DFT results

Compound & Space group & Case & Method & Remark & Result & experiment \\
\hline
MgCd4Se5 & I-4 & (132) surface & r²SCAN+rVV10 & - & surface energy σ 0.51 J/m² & - \\
PbK4F6 & R-3c & - & r²SCAN shifted to the HSE06 gap with spin–orbit coupling & - & refractive index perpendicular to the c axis at 589 nm 1.54; nc(589 nm) 1.55 & - \\
ScYO2Te & P21/m & - & r²SCAN with spin–orbit coupling & - & Seebeck coefficient along the maximum-conductivity direction at zero doping and T = 900 K 646 μV K⁻¹; intrinsic S at T = 900 K along the principal axis with the second-largest σ -484 μV K⁻¹; intrinsic Seebeck coefficient along the least conductive principal axis at 900 K -646 μV K⁻¹ & - \\
TiCuAgTe3 & C2/m & - & r²SCAN with spin–orbit coupling & The undoped crystal's own electrons and holes change the coefficient by 10 μV/K or more up to 10¹⁹ per cm³ at 300 K, up to 10²⁰ at 600 K and up to 10²⁰ at 900 K, and the second set's often at heavier doping and lower temperature too. Those values hang on the gap, and on giving electrons and holes the same relaxation time. r2SCAN usually makes a gap too narrow. HSE06 gives these bands a gap of 0.46 eV & undoped Seebeck coefficient α at 300 K (scattering rate ∝ DOS) 134 μV K⁻¹; undoped Seebeck coefficient α at 600 K (scattering rate ∝ DOS) 57 μV K⁻¹; undoped Seebeck coefficient α at 900 K (scattering rate ∝ DOS) 33 μV K⁻¹ & - \\
Sr2PtAuN & P4/mmm & - & DFT-r2SCAN & metallic, and in good metals electrons carry most of the heat & electronic part of the thermal conductivity at 300 K derived from the electrical resistivity via the W–F law 60 W/m-K; ratio of bulk modulus to shear modulus 2.08; longitudinal elastic wave velocity (vl) 3.75 km/s; sound velocity vT (shear mode) 2.03 km/s; average speed of sound 2.27 km/s; Debye temperature θD 240 K; κph,min 0.55 W/m-K & - \\
hexagonal BaAgP(10-12) with an orthorhombic BeSiN2(120) overlayer & - & - & r²SCAN+rVV10 & - & work of separation W_sep 1.83 J/m²; closest atomic contact across the interface 2.28 angstrom; interface dipole Δ 1.65 eV & - \\
TaRhAu2 & Pmma & - & DFT-r2SCAN & - & Fermi-level density of states 0.29 per eV per atom & - \\
MgCr2O10P2 & Fddd & - & r²SCAN+U & - & cell volume per atom 10.2 Å³ per atom & - \\
Al3AuZr2 & R-3m & - & DFT-PBEsol & - & density of states N(E) averaged over approximately EF ± 0.2 eV 0.722 states/eV per atom; VRH shear modulus G 86.36 GPa; isotropic Young's modulus in the Voigt–Reuss–Hill (VRH) scheme 213.4 GPa; C11 250.0 GPa; C12 64.68 GPa; C13 80.09 GPa & - \\
In3ZnCa & I4mm & - & DFT-r2SCAN & - & width of the hyperbolic frequency range 0.34 eV; mean imaginary dielectric constant ε₂ due to interband transitions at wavelengths of 800 to 2500 nm 24 & - \\
Zn4CuPdLa2 & Amm2 & - & DFT-r2SCAN & - & unscreened intraband plasma energy 3.47 eV; lowest of the three principal unscreened plasma energies 2.81 eV; lowest plasmon energy ħω_pl 12.30 eV; plasmonic figure of merit −ε′/ε″ at 633 nm 0.09; fraction of incident sunlight absorbed by an opaque specimen 39 %; luminous transmittance T_lum for a 10 nm thin film 19 % & - \\
GaNiYGe2 & Cmmm & - & DFT-r2SCAN & - & average volume of yttrium atoms by Bader partitioning 15.5 Å3; average volume of nickel atoms by Bader partitioning 15.2 Å3; average volume of gallium atoms by Bader partitioning 17.0 Å3; average volume of germanium atoms by Bader partitioning 21.1 Å3 & - \\
Sn2AgGeSe4 & P2/m & - & DFT-r2SCAN & - & ε″ (interband, 0.5 eV) 10; ε″ (interband, 0.75 eV) 12; ε″ (interband, 1 eV) 15; ε″ (interband, 1.25 eV) 24; ε″ (interband, 1.5 eV) 25; ε″ (interband, 2 eV) 27 & - \\
Zr3S4Te2 & P-3m1 & - & DFT (LDA) & without LO-TO splitting & top zone-centre optical mode 331 cm^-1 & - \\
amorphous Ta-Hf-Ge-Si-O (cation ratio Ta:Hf:Ge:Si = 62:17:11:10) & - & - & r²SCAN+rVV10 & a learned potential made the glass & dens. 6.781 g/cc; Young's modulus 87.497 GPa; ⟨CN_cation⟩ 5.388; average bond length 1.941 angstrom; energy of formation from the elements -2.982 eV/atom & - \\
In2AuPd & P4/mmm & at 5 GPa & DFT-PBEsol & - & cell volume per atom 17.6 Å³ per atom & - \\
Ti5WN3 & P3m1 & - & MACE-MPA-0 (machine-learned potential) & - & enthalpy of formation -1.12 eV/atom & - \\
GdLa15O24 & C2 & at 300 K & DFT-r2SCAN & - & a-axis lattice thermal conductivity of a single 100 nm grain 3.3 W/m-K; b-axis lattice thermal conductivity of a single 100 nm grain 3.5 W/m-K; c-axis lattice thermal conductivity of a single 100 nm grain 3.4 W/m-K & - \\
skutterudite Os4NdSb12 & - & - & DFT-r2SCAN & metallic, and in good metals electrons carry most of the heat & ratio of bulk modulus to shear modulus 1.83; longitudinal elastic wave velocity (vl) 4.46 km/s; sound velocity vT (shear mode) 2.51 km/s; average speed of sound 2.79 km/s; Debye temperature θD 287 K; κph,min 0.63 W/m-K & Debye temperature 255 K (skutterudite, calorimetric, fit with separate Einstein term for Nd, specific heat fit) \\
RuRbAsO6 & P312 & - & DFT-r2SCAN & - & formation energy relative to the convex hull 62 meV atom⁻¹; E_coh per atom 4.26 eV/atom; crystallographic density Dx 4.30 g/cc & - \\
MgSc2N & Cmcm & - & DFT-r2SCAN & - & maximum ρλ over the transport axes 58.5 ×10⁻¹⁶ Ω m²; transport spin polarization 2 % & - \\
C6H12N2O5 & C2/c & - & r²SCAN+rVV10 & - & enthalpy of formation -0.54 eV/atom & - \\
Ga9Rh2 & Pc & - & DFT-r2SCAN & - & mean imaginary dielectric constant ε₂ due to interband transitions at wavelengths of 800 to 2500 nm 43 & - \\
Ba2MoWO8 & I-4 & - & RPA@r²SCAN & - & enthalpy of formation -2.73 eV/atom & - \\
RbMnBr4 & C2/c & - & r²SCAN+U+rVV10 & - & minimum Mn–Br interatomic distance 2.44 angstrom; minimum Rb–Br interatomic distance 3.41 angstrom & - \\
MgSc2C & P63/mmc & - & DFT-r2SCAN & - & mean net atomic charge of Sc from Bader analysis 1.49 e; mean net atomic charge of Mg from Bader analysis -0.68 e; mean net atomic charge of C from Bader analysis -2.31 e & - \\
Ti5Se4 & I4/m & - & DFT-r2SCAN & - & crystallographic density Dx 5.55 g/cc & - \\
Ba3VBS7 & Pnma & - & r²SCAN+rVV10 shifted to the HSE06 gap & - & calculated excess of the optical onset over the energy gap 0.17 eV; threshold energy for direct absorption of 10 per micrometer 2.88 eV; absorption coefficient at 589 nm from direct transitions 0.00 per μm; ideal solar conversion efficiency of a 0.5 micron thick PV cell without phonon-assisted absorption 13.9 % & - \\
K2Zn6O7 & P42/mnm & - & r²SCAN shifted to the HSE06 gap & - & calculated excess of the optical onset over the energy gap 0.14 eV; threshold energy for direct absorption of 10 per micrometer 3.84 eV; absorption coefficient at 589 nm from direct transitions 0.00 per μm; ideal solar conversion efficiency of a 0.5 micron thick PV cell without phonon-assisted absorption 8.2 % & - \\
CuYS2(0 0 1) slab & P212121 & terminated by S over YCu & DFT-r2SCAN & - & displacement of surface sulfur atoms away from the middle of the slab 0.02 angstrom & - \\
Fe2CeGe2 & I4/mmm & - & DFT-r2SCAN & - & unscreened intraband plasma energy 2.29 eV; lowest of the three principal unscreened plasma energies 1.91 eV; lowest plasmon energy ħω_pl 16.01 eV; fraction of incident sunlight absorbed by an opaque specimen 47 %; luminous transmittance T_lum for a 10 nm thin film 29 %; width of the hyperbolic frequency range 0.00 eV & - \\
HfRh4 & I4/m & - & DFT-r2SCAN & - & R(450 nm) 71 %; R(550 nm) 70 %; R(633 nm) 71 %; R(650 nm) 71 % & - \\